Calculations on olivine Lu2ZnS4 with r2SCAN meta-GGA yield an electron DOS mass m_de of 1.0 m₀, a N_C (300 K) of 2.5e+19 cm⁻³, a ΔE to next CB of 0.00 eV, a valence-band hole effective mass of 0.74 m₀, a m_h* (DOS) of 0.82 m₀ and a N_v at 300 K of 1.9e+19 cm⁻³.
Calculations on K2SrCl4 (space group Pbam, #55) with r2SCAN+rVV10 yield an electron DOS mass m_de of 0.48 m₀, a N_C (300 K) of 8.2e+18 cm⁻³, a ΔE to next CB of 0.59 eV, a valence-band hole effective mass of 4.2 m₀, a m_h* (DOS) of 4.3 m₀ and a N_v at 300 K of 2.3e+20 cm⁻³.
With r2SCAN meta-GGA, we obtain for Na2BiScO4 (space group P2/m, #10) an electron DOS mass m_de of 3.1 m₀, a N_C (300 K) of 1.4e+20 cm⁻³, a ΔE to next CB of 0.75 eV, a valence-band hole effective mass of 1.0 m₀, a m_h* (DOS) of 2.6 m₀ and a N_v at 300 K of 1e+20 cm⁻³.
Calculations on Ca3MgO4 (space group Pmmm, #47) with r2SCAN meta-GGA yield an electron DOS mass m_de of 0.70 m₀, a N_C (300 K) of 1.5e+19 cm⁻³, a ΔE to next CB of 0.25 eV, a valence-band hole effective mass of 1.5 m₀, a m_h* (DOS) of 3.1 m₀ and a N_v at 300 K of 1.4e+20 cm⁻³.
Calculations on CoRuAsO6 (space group P-31c, #163) with r2SCAN+U yield an electron DOS mass m_de of 4.7 m₀, a N_C (300 K) of 2.5e+20 cm⁻³, an energy offset of the next same-spin conduction band of 0.00 eV, a valence-band hole effective mass of 3.8 m₀, a m_h* (DOS) of 5.1 m₀ and a N_v at 300 K of 2.9e+20 cm⁻³.
Calculations on Li6TeS2 (space group I4/mmm, #139) with r2SCAN meta-GGA yield an electron DOS mass m_de of 0.74 m₀, a N_C (300 K) of 1.6e+19 cm⁻³, a ΔE to next CB of 0.67 eV, a valence-band hole effective mass of 0.79 m₀, a m_h* (DOS) of 4.6 m₀ and a N_v at 300 K of 2.5e+20 cm⁻³.
Calculations on CaLa2CoO6 (space group P-1) with r2SCAN+U yield an electron DOS mass m_de of 11 m₀, a N_C (300 K) of 8.7e+20 cm⁻³, an energy offset of the next same-spin conduction band of 0.00 eV, an E_CBM(opposite spin) − E_CBM of 0.00 eV, a valence-band hole effective mass of 4.3 m₀ and a m_h* (DOS) of 4.1 m₀.
Calculations on Cu2(NO3)4·5H2O (space group C2/c, #15) with r2SCAN+rVV10 yield an electron DOS mass m_de of 32 m₀, a N_C (300 K) of 4.6e+21 cm⁻³, an energy offset of the next same-spin conduction band of 0.00 eV, a valence-band hole effective mass of 4.1 m₀, a m_h* (DOS) of 9.8 m₀ and a N_v at 300 K of 7.7e+20 cm⁻³.
Calculations on CdIr2O6 (space group P-31m, #162) with r2SCAN meta-GGA yield an electron DOS mass m_de of 9.9 m₀, a N_C (300 K) of 7.8e+20 cm⁻³, an energy offset of the next same-spin conduction band of 0.00 eV, a valence-band hole effective mass of 2.2 m₀, a m_h* (DOS) of 5.3 m₀ and a N_v at 300 K of 3.1e+20 cm⁻³.
Calculations on Li3SbS3 (space group Pna21, #33) with r2SCAN meta-GGA yield an electron DOS mass m_de of 2.5 m₀, a N_C (300 K) of 1e+20 cm⁻³, a ΔE to next CB of 0.00 eV, a valence-band hole effective mass of 2.1 m₀, a m_h* (DOS) of 2.9 m₀ and a N_v at 300 K of 1.3e+20 cm⁻³.
Calculations on C12H30I4N2 (space group C2/m, #12) with r2SCAN+rVV10 yield an electron DOS mass m_de of 7.7 m₀, a N_C (300 K) of 5.4e+20 cm⁻³, a ΔE to next CB of 2.53 eV, a valence-band hole effective mass of 11 m₀, a m_h* (DOS) of 9.6 m₀ and a N_v at 300 K of 7.5e+20 cm⁻³.
With r2SCAN+rVV10, we obtain for CsRbSiO2S (space group C2/m, #12) an electron DOS mass m_de of 0.40 m₀, a N_C (300 K) of 6.3e+18 cm⁻³, a ΔE to next CB of 1.44 eV, a valence-band hole effective mass of 13 m₀, a m_h* (DOS) of 12 m₀ and a N_v at 300 K of 1.1e+21 cm⁻³.
Calculations on ordered CaSn0.75Ge0.25N2 (space group R-3m, #166) with r2SCAN meta-GGA yield an electron DOS mass m_de of 0.22 m₀, a N_C (300 K) of 2.6e+18 cm⁻³, a ΔE to next CB of 1.18 eV, a valence-band hole effective mass of 0.80 m₀, a m_h* (DOS) of 2.0 m₀ and a N_v at 300 K of 7e+19 cm⁻³.
With r2SCAN meta-GGA, we obtain for LuGaO3 (space group P63cm, #185) an electron DOS mass m_de of 0.37 m₀, a N_C (300 K) of 5.7e+18 cm⁻³, a ΔE to next CB of 1.07 eV, a valence-band hole effective mass of 5.8 m₀, a m_h* (DOS) of 11 m₀ and a N_v at 300 K of 9.3e+20 cm⁻³.
Calculations on NaPF6·H2O (space group Pnna, #52) with r2SCAN meta-GGA yield an electron DOS mass m_de of 0.62 m₀, a N_C (300 K) of 1.2e+19 cm⁻³, a ΔE to next CB of 1.20 eV, a valence-band hole effective mass of 25 m₀, a m_h* (DOS) of 17 m₀ and a N_v at 300 K of 1.7e+21 cm⁻³.
With r2SCAN+rVV10, we obtain for C30H30N4O8 (space group P-1, #2) an electron DOS mass m_de of 4.0 m₀, a N_C (300 K) of 2e+20 cm⁻³, a ΔE to next CB of 0.22 eV, a m_h* (DOS) of 15 m₀, a N_v at 300 K of 1.4e+21 cm⁻³ and a ΔE(VB1–VB2) of 1.29 eV.
Calculations on Li2Pt(OH)6 (space group P-3, #147) with r2SCAN+rVV10 yield an electron DOS mass m_de of 4.0 m₀, a N_C (300 K) of 2e+20 cm⁻³, a ΔE to next CB of 0.03 eV, a valence-band hole effective mass of 3.5 m₀, a m_h* (DOS) of 9.2 m₀ and a N_v at 300 K of 7e+20 cm⁻³.
Calculations on Cu2Al6O5(BO3)4 (space group Cm, #8) with r2SCAN meta-GGA yield an electron DOS mass m_de of 18 m₀, a N_C (300 K) of 1.9e+21 cm⁻³, an energy offset of the next same-spin conduction band of 0.17 eV, a m_h* (DOS) of 18 m₀, a N_v at 300 K of 2e+21 cm⁻³ and a splitting between the top valence band and the next same-spin band of 0.06 eV.
Calculations on Li3FeCuH6 (space group R-3m) with r2SCAN meta-GGA yield an electron DOS mass m_de of 1.8 m₀, a N_C (300 K) of 5.9e+19 cm⁻³, a ΔE to next CB of 0.00 eV, a valence-band hole effective mass of 6.3 m₀, a m_h* (DOS) of 22 m₀ and a N_v at 300 K of 2.5e+21 cm⁻³.
With r2SCAN meta-GGA, we obtain for CsPdRhF6 (space group Imma) an electron DOS mass m_de of 5.9 m₀, a N_C (300 K) of 3.6e+20 cm⁻³, an energy offset of the next same-spin conduction band of 0.15 eV, a valence-band hole effective mass of 11 m₀, a m_h* (DOS) of 11 m₀ and a N_v at 300 K of 8.7e+20 cm⁻³.
Calculations on CaPdCl6 (space group P-31c, #163) with r2SCAN+rVV10 yield an electron DOS mass m_de of 14 m₀, a N_C (300 K) of 1.3e+21 cm⁻³, a ΔE to next CB of 0.00 eV, a valence-band hole effective mass of 9.5 m₀, a m_h* (DOS) of 14 m₀ and a N_v at 300 K of 1.4e+21 cm⁻³.
Calculations on BaCr2Nb2O11 (space group C2, #5) with r2SCAN+U yield an electron DOS mass m_de of 8.4 m₀, a N_C (300 K) of 6.1e+20 cm⁻³, an energy offset of the next same-spin conduction band of 0.03 eV, a valence-band hole effective mass of 12 m₀, a m_h* (DOS) of 14 m₀ and a N_v at 300 K of 1.3e+21 cm⁻³.
Calculations on KZnAsCl6 (space group P312, #149) with r2SCAN+rVV10 yield an electron DOS mass m_de of 2.4 m₀, a N_C (300 K) of 9e+19 cm⁻³, a ΔE to next CB of 0.28 eV, a valence-band hole effective mass of 15 m₀, a m_h* (DOS) of 22 m₀ and a N_v at 300 K of 2.6e+21 cm⁻³.
With r2SCAN meta-GGA, we obtain for Sc(OH)3 (space group R-3) an electron DOS mass m_de of 4.7 m₀, a N_C (300 K) of 2.5e+20 cm⁻³, a ΔE to next CB of 0.00 eV, a valence-band hole effective mass of 6.9 m₀, a m_h* (DOS) of 15 m₀ and a N_v at 300 K of 1.5e+21 cm⁻³.